Computed values

1. ilmenite-type CdSnO3, carriers: holes: DFT-HSE06 HSE06 minimum direct VB1–VB2 splitting near the VBM 0.00 eV